ScBa3Te5 (P63/mcm, #193) was studied in r2SCAN with spin–orbit coupling (remark: The undoped crystal's own electrons and holes change the coefficient by 10 μV/K or more up to 10²⁰ per cm³ at 300 K, up to 10²¹ at 600 K and up to 10²¹ at 900 K, and the second set's often at heavier doping and lower temperature too. Those values, of which some even have their sign reversed, hang on the overlap, and on giving electrons and holes the same relaxation time. r2SCAN can close a real gap. HSE06 gives these bands no gap), where its Seebeck coefficient S (undoped, DOS scattering, 300 K) equals 85 uV/K, its Seebeck coefficient S (undoped, DOS scattering, 600 K) equals 76 uV/K and its Seebeck coefficient S (undoped, DOS scattering, 900 K) equals 67 uV/K.

hcp Au (P63/mmc) (+0.5% uniaxial strain along [11-20]) was studied in SevenNet-0 (machine-learned potential) (remark: without LO-TO splitting), where its ω_max(Γ) equals 110 cm-1.

Ga9Au2Y3 (Immm, #71) was studied in r2SCAN meta-GGA (remark: metallic, and in good metals electrons carry most of the heat), where its B/G equals 1.97, its speed of longitudinal sound waves equals 4.31 km/s, its transverse sound velocity equals 2.37 km/s, its average sound speed v_avg equals 2.65 km/s, its Debye temperature equals 296 K and its minimum lattice contribution to the thermal conductivity equals 0.71 W/(m·K).

Within r2SCAN+U, RhNiMgO4 (Imma, #74) is found to have a Js of 0.16 T and a spin polarization at the Fermi level of 100 %.

SnHgLi2SeTe3 (Cm, #8) was studied in r2SCAN meta-GGA, where its hole effective mass mh* harmonically averaged over directions equals 0.351 m₀, its isotropic shear modulus μ (Hill approximation) equals 11.97 GPa, its E_Hill equals 31.49 GPa, its Poisson's ratio (Voigt–Reuss–Hill average) equals 0.316 and its longitudinal sound velocity vl (polycrystalline) equals 2.899 km/s.

Within r2SCAN+rVV10, C10H11ClO2 (P-1, #2) is found to have an electron effective mass of 3.00 m₀.

InAgFr2Br6 (Fm-3m, #225) was studied in HSE06 hybrid DFT, where its theoretical energy gap equals 1.3 eV.

Within HSE06 hybrid DFT, the GaCuTeSe (011) surface (I212121, #24) (Se-terminated, with Ga beneath, from the bulk band edges) is found to have a surface IP of 5.5 eV.

Pd4TiHf2Sb4 (I-42m, #121) was studied in r2SCAN meta-GGA (remark: signs depend on the cell's orientation), where its d14 coefficient equals 0.2 pC/N and its d36 coefficient equals 0.8 pC/N.

Within r2SCAN meta-GGA, IrRu2YB (P4/mmm, #123) is found to have an average interband contribution to Im(ε) in the 800–2500 nm range of 23.

Within GGA-PBEsol, Zn2FeY3 (P4/mmm, #123) is found to have a lowest optical-branch frequency at the BZ center (negative for an imaginary mode) of 68.36 cm-1.

Within HSE06 hybrid DFT, Zr2ON2 (I4/mmm) is found to have a theoretical energy gap of 2.7 eV.

Within vdW-DF-cx, pyrite iron disulfide (Pa-3, #205) is found to have an orientation-averaged shear modulus G of 148 GPa, a polycrystalline Young's modulus E of 345 GPa, an orientation-averaged Poisson's ratio of 0.171, an elastic stiffness coefficient c11 of 439 GPa, an elastic stiffness coefficient c12 of 42.6 GPa and an elastic stiffness coefficient c13 of 42.6 GPa. Experiment gives FeS2 (Pa-3) a shear modulus of 132.5 GPa (pyrite), a Young's modulus of 286.8 GPa (pyrite, 298 K, average value), a Poisson's ratio of 0.15 (pyrite, isotropic polycrystalline average), a C11 of 381.8 GPa (pyrite, single crystal, 298 K) and a C12 of 31 GPa (pyrite, single crystal, 298 K).

potassium disulfide (K2S2) (P-62m, #189) was studied in r2SCAN+rVV10, where its K-projected mean phonon frequency equals 121 cm-1 and its S-projected mean phonon frequency equals 190 cm-1.

Within r2SCAN meta-GGA, the Ta4Ba3O12 (110) surface (Im-3m, #229) (terminated by half a layer of Ba2Ta2O2, with 4 O beneath) is found to have an E_surf of 1.6 J/m^2.

2H delafossite CuYO2 (+2.4% shear, axes [11-20] and [1-100]) was studied in r2SCAN meta-GGA, where its strain energy Es equals 1.688 meV/atom and its shear stress equals 1.472 GPa.

Be8Na6O11 (P-1, #2) was studied in r2SCAN meta-GGA, where its vibrational Helmholtz energy A_vib at 50 K equals 88 meV/atom, its vibrational Helmholtz energy A_vib at 100 K equals 87 meV/atom, its vibrational Helmholtz energy A_vib at 200 K equals 80 meV/atom, its vibrational Helmholtz energy A_vib at 298 K equals 66 meV/atom, its vibrational Helmholtz energy A_vib at 600 K equals -7 meV/atom and its vibrational Helmholtz energy A_vib at 1000 K equals -156 meV/atom.

CuMnGaS4 (P4122) was studied in r2SCAN meta-GGA, where its elastic stiffness constant C11 equals 160 GPa, its elastic stiffness constant C12 equals 45.5 GPa, its elastic stiffness constant C13 equals 69.4 GPa, its elastic stiffness constant C33 equals 136 GPa, its elastic stiffness constant C44 equals 57.1 GPa and its elastic stiffness constant C66 equals 33.7 GPa.

Ba2Mn3O5 (Immm) was studied in r2SCAN meta-GGA, where its electronic DOS in a window of about ±0.2 eV centered on the Fermi energy equals 0.137 states/eV per atom, its spin polarisation near the Fermi level equals 38.39 % and its largest atomic spin magnetic moment equals 4.381 μB.

Within r2SCAN meta-GGA, Ga2O5P (P-1, #2) is found to have an elastic stiffness constant C45 of 2.2 GPa, an elastic stiffness constant C46 of -12.9 GPa and an elastic stiffness constant C56 of -8.2 GPa.

Within r2SCAN meta-GGA, As substituting for Se (2-fold site) in Ag2TeSe4 (Pbam) (1 in 16) (remark: doubtful: the cells may differ in a second way, such as a distortion that only some of them made, so their differences needn't come from the stated change) is found to have a substitution energy of -0.3 eV.

Within r2SCAN meta-GGA, the NiMn2 (100) surface (Pnma, #62) is found to have a work function Φ of 4.1 eV.

Within r2SCAN+rVV10, MnYTe3 (P21/m, #11) (at T = 300 K) (remark: metallic, and in good metals electrons carry most of the heat; the lattice part leaves out scattering by electrons, so may be too high) is found to have a lattice thermal conductivity along the a axis within a single 100 nm grain of 0.70 W/(m·K), a lattice thermal conductivity along the b axis within a single 100 nm grain of 1.4 W/(m·K) and a κL along c in a single 100 nm grain of 1.1 W/(m·K).

Within r2SCAN meta-GGA, Rh4Si3P (Pm) is found to have a real permittivity ε′ at 633 nm of 20 and an imaginary relative permittivity (2nk) at 633 nm of 14.

Within r2SCAN+U, Pu3NiTl2O12 (P-1, #2) is found to have a per-atom electron population of the occupied Pu(6d) states of 1.6, a VBM-referenced center of mass of the occupied Pu 6d partial DOS of -3.98 eV, a per-atom electron population of the occupied Pu(5f) states of 4.8, a VBM-referenced center of mass of the occupied Pu 5f partial DOS of -2.28 eV, a per-atom electron population of the occupied O(2p) states of 4.4 and a VBM-referenced center of mass of the occupied O 2p partial DOS of -2.85 eV.

CrMo2W (F-43m, #216) (under biaxial strain of -0.75% in the (001) plane) was studied in DFT-LDA, where its lowest optical-branch frequency at the BZ center (negative for an imaginary mode) equals 186.7 cm-1.

Within HSE06 hybrid DFT, ordered In0.125Al0.875As (Pmm2, #25) is found to have a theoretical largest Eg near the Fermi energy of 1.998 eV and a theoretical E_gap (HOMO-LUMO) of 1.998 eV.

TaVC (P21/m, #11) was studied in optB88-vdW, where its atomic volume equals 13 Å3/atom.

Within r2SCAN+rVV10, InCdCsTe3 (C2/c, #15) is found to have an energy above the convex hull of 0.0 meV/atom, a cohesive energy of 2.83 eV atom⁻¹, a density ρ of 5.12 g/cm³ and a formation enthalpy with spin-orbit coupling of -0.783 eV atom⁻¹. When it is measured, the density is 5.195 g/cm³ (monoclinic).

Negative charge carriers (e⁻) in GaCu2BSe4 (I-4, #82) was studied in r2SCAN with spin–orbit coupling, where its Seebeck coefficient (1e+18 cm⁻³ doping, 300 K) equals -244 uV/K, its Seebeck coefficient (1e+19 cm⁻³ doping, 300 K) equals -91 uV/K and its Seebeck coefficient (1e+20 cm⁻³ doping, 300 K) equals -61 uV/K.

Within r2SCAN meta-GGA, a (120) slab of rubidium metavanadate (RbVO3) (Pbcm, #57) (terminated by 2 O, with O beneath, from the bulk band edges) is found to have a surface IP of 7.5 eV.

CdMgBaAs2 (P4/nmm, #129) (carriers: both) was studied in HSE06 with spin-orbit coupling where it matters, averaged at 300 K, over all directions, where its average effective mass of holes with the HSE06 hybrid functional equals 0.51 m₀.